| Crystal | Space group | Method | Result |
|---|---|---|---|
| Pm(CN2)Cl | P21/m | r²SCAN | conduction-band density-of-states effective mass 1.7 m_e; conduction band effective density of states Nc at 300 K 5.3e+19 cm⁻³; energy distance from the lowest conduction band to the next 0.68 eV; hole mass 3.2 m_e; mh* (DOS) 6.8 m_e; effective valence band density of states (300 K) 4.5e+20 cm⁻³ |
| trigonal Ga2Cr4O9 | P-3c1 | r²SCAN+U | conduction-band density-of-states effective mass 4.9 m_e; conduction band effective density of states Nc at 300 K 2.7e+20 cm⁻³; energy separation to the next conduction band of the same spin 0.17 eV; hole mass 8.2 m_e; mh* (DOS) 15 m_e; effective valence band density of states (300 K) 1.4e+21 cm⁻³ |
| trigonal CsAgPdF6 | P312 | r²SCAN | conduction-band density-of-states effective mass 10 m_e; conduction band effective density of states Nc at 300 K 8.1e+20 cm⁻³; energy distance from the lowest conduction band to the next 0.04 eV; mh* (DOS) 45 m_e; effective valence band density of states (300 K) 7.7e+21 cm⁻³; splitting of the top two valence bands 0.00 eV |
| Ho2CdS4 spinel | - | r²SCAN+rVV10 | conduction-band density-of-states effective mass 0.26 m_e; conduction band effective density of states Nc at 300 K 3.3e+18 cm⁻³; energy distance from the lowest conduction band to the next 1.12 eV; hole mass 1.0 m_e; mh* (DOS) 2.6 m_e; effective valence band density of states (300 K) 1e+20 cm⁻³ |